tetragonal Ti6CN2 (#136); r²SCAN; energy above hull: 0.0 meV/atom; cohesive energy: 6.26 eV/atom; states at Fermi level: 0.47 per eV per atom; unenhanced Sommerfeld coefficient: 9.99 mJ/(mol K²); density: 4.82 g/cm³